Computed values

| compound | symmetry | case | experimental value | theory | remark | result |
|---|---|---|---|---|---|---|
| CsNaZrCl6 | P-31c | - | - | r²SCAN+rVV10 | - | energy above hull 49 meV/atom; cohesive energy 3.99 eV/atom; density 2.50 g/cm³ |
| tetragonal Ti$_2$NiOsSb$_2$ | I-42d, No. 122 | - | - | r²SCAN | - | volume 18 Å³ per atom |
| monoclinic vanadium(IV) selenide (VSe$_2$) | P2$_1$/m, No. 11 | - | - | r²SCAN+rVV10 | - | magnetisation 0.20 T; spin polarisation at Fermi level 70 % |
| LiCu2F4 | P21/m | - | - | r²SCAN | - | electron mass (at 2° from [10−1]) 3.3 m_e |
| LiScNiSi | F-43m | - | - | r²SCAN | - | distance to the next valence band 0.49 eV |
| tetragonal RbLiZn$_2$O$_3$ | P4$_2$/mnm, No. 136 | - | - | r²SCAN | - | isochoric specific heat at 298 K 0.523 J/(g K) |
| monoclinic CuGaSeS | Cc, No. 9 | - | - | r²SCAN with spin–orbit coupling | The undoped crystal's own electrons and holes change the coefficient by 10 μV/K or more up to 10¹⁸ per cm³ at 900 K, and the second set's often at heavier doping and lower temperature too. Those values hang on the gap, and on giving electrons and holes the same relaxation time. r2SCAN usually makes a gap too narrow. HSE06 gives these bands a gap of 1.72 eV | undoped conductivity over relaxation time (best conducting, 600 K) 0.00068 ×10¹⁸ per Ω m s; undoped conductivity over relaxation time (best conducting, 900 K) 0.025 ×10¹⁸ per Ω m s; undoped conductivity over relaxation time (second, 600 K) 0.00058 ×10¹⁸ per Ω m s; undoped conductivity over relaxation time (second, 900 K) 0.022 ×10¹⁸ per Ω m s; undoped conductivity over relaxation time (third, 600 K) 0.00057 ×10¹⁸ per Ω m s; undoped conductivity over relaxation time (third, 900 K) 0.022 ×10¹⁸ per Ω m s |
| pyroxene-type BiGaO$_3$ | - | - | - | r²SCAN | - | density 7.80 g/cm³; energy above competing phases 16 meV/atom; cohesive energy 4.41 eV/atom |
| rhombohedral V$_2$Ru$_3$Si$_2$ | R3m, No. 160 | - | - | r²SCAN | - | permittivity at 633 nm (ε1) 28; permittivity at 633 nm (ε2) 39 |
| orthorhombic Sc$_4$AuSnN | Cmcm, No. 63 | - | - | r²SCAN | - | interband ε2 (0.5 eV) 29; interband ε2 (0.75 eV) 26; interband ε2 (1 eV) 25; interband ε2 (1.25 eV) 21; interband ε2 (1.5 eV) 16; interband ε2 (2 eV) 17 |
| orthorhombic Hf$_3$V$_2$In | Cmmm, No. 65 | - | - | GGA-PBEsol | - | lowest optical phonon at the zone centre (negative if imaginary) 53.20 cm⁻¹ |
| orthorhombic LiZn$_2$CoMn$_2$O$_8$ | C222$_1$, No. 20 | - | - | r²SCAN+U | - | shear modulus 75 GPa; Young's modulus 198 GPa |
| KLiTlBr3 | P21/m | - | - | r²SCAN+rVV10 shifted to the HSE06 gap | - | onset of direct absorption at 1 per μm 4.67 eV; calculated onset above band gap 0.25 eV; onset of direct absorption at 10 per μm 4.96 eV; direct absorption at 589 nm 0.00 per μm; efficiency of an ideal solar cell 0.5 μm thick by direct absorption 0.0 % |
| amorphous Ta71Ni18Ti11 | - | - | - | r²SCAN | a learned potential made the glass | density 14.2 g/cm³ |
| orthorhombic RbAg$_2$ZnF$_5$ | Immm, No. 71 | - | - | r²SCAN | - | mean electron effective mass 0.49 electron masses |
| orthorhombic Ni$_3$InAs | Pmmn, No. 59 | - | - | r²SCAN | - | reflectance (450 nm) 45 %; reflectance (550 nm) 46 %; reflectance (633 nm) 52 %; reflectance (650 nm) 54 % |
| monoclinic Zr$_3$TaSe$_7$Te | Cm, No. 8 | neutral native Zr interstitial, vs. pure elements, 36 atoms/cell | - | r²SCAN+D3(BJ) | - | formation energy -2.0 eV |
| rhombohedral Zr$_4$N$_3$ | R3m, No. 160 | +0.8% isotropic strain within the (0001) plane | - | GGA-PBEsol | - | volume 14 Å³ per atom |
| hexagonal La$_3$Mg$_3$Pd$_2$Au | P-62m, No. 189 | - | - | r²SCAN | - | shear modulus 23.1 GPa; Young's modulus 61.6 GPa; Poisson ratio 0.34; density 6.80 g/cm³; hydrostatic bulk modulus 62.7 GPa; universal anisotropy index 0.26 |
| monoclinic ScSbSTe$_2$ | Cm, No. 8 | - | - | PET-MAD-S 1.6 (machine-learned potential) | - | formation energy -0.5 eV per atom |
| SrGa2O4 | P21 | - | - | r²SCAN | - | energy above hull 7 meV/atom; cohesive energy 5.14 eV/atom; density 4.78 g/cm³ |
| rhombohedral Ca$_3$Pd$_2$ | R-3, No. 148 | T = 300 K | - | r²SCAN | - | cubic forces at classical thermal displacements percent of harmonic 19; four phonon percent of heat carrying phonons scattering 6; tunnelling percent of conductivity 14 |
| NaGeSb | R3m | - | - | N12 | without LO-TO splitting | highest zone-center phonon frequency 218 cm⁻¹ |
| tetragonal Hg$_2$CdZnS$_4$ | I-42m, No. 121 | substitutional F on the S site, growth conditions most conducive to defect formation | - | r²SCAN with HSE06 band edges | further charges may be stable | formation energy with Fermi level in mid gap 0.39 eV |
| hexagonal Cs$_2$NaS | P6$_3$/mmc, No. 194 | - | - | vdW-DF3-opt2 | - | density 2.83 g/cm³; energy above competing phases 90 meV/atom; states at Fermi level 0.35 per eV per atom |
| triclinic iron(II) pyroborate (Fe$_2$B$_2$O$_5$) | P-1, No. 2 | - | - | r²SCAN+U | - | energy above hull 8 meV/atom; density 3.88 g/cm³ |
| hexagonal MoSe$_2$(0001) with a cubic ScPt(110) overlayer | - | - | - | r²SCAN+rVV10 | this method failed a lab check: work of separation | work of separation 0.947 J/m² |
| InSe(0001) [P6$_3$/mmc] with a tetragonal BaNb$_7$O$_9$(001) overlayer | - | - | - | r²SCAN+rVV10 | - | shortest distance across 3.23 Å; interface dipole -2.95 eV |
| rhombohedral Ta$_2$V$_3$Cr | R-3m, No. 166 | - | - | r²SCAN | - | density of states within about 0.2 eV of the Fermi level 0.616 states/eV per atom |
| monoclinic Na$_3$PaO$_4$ | P2/c, No. 13 | - | - | r²SCAN+rVV10 | - | bulk modulus 68 GPa |
| monoclinic NaLa$_2$NpO$_6$ | P2$_1$/c, No. 14 | - | - | r²SCAN+U | - | electrons per atom (filled shells, La 5d) 1.1; band centre from the valence band top (filled shells, La 5d) -3.33 eV; electrons per atom (filled shells, La 4f) 0.2; band centre from the valence band top (filled shells, La 4f) -2.57 eV; electrons per atom (filled shells, Np 6d) 1.5; band centre from the valence band top (filled shells, Np 6d) -3.93 eV |
| cadmium tin diphosphide chalcopyrite | - | - | refractive index 3.1 (chalcopyrite, at 1600 nm) | revPBE+D3 | of the electrons alone, at long wavelengths | refractive index 3.45; birefringence 0.0580 |